Computed values

Within SevenNet-0 (machine-learned potential), ZrTi5O3 (space group P31m) is found to have a unit cell volume of 115.4 Å³, a number of atoms in the cell of 9 and a volume per atom of 12.83 Å³. Within DFT (PBEsol), Ge3Si5 (space group Fmm2) is found to have a volume of the conventional unit cell of 670.0 Å³ and a number of formula units Z of 4.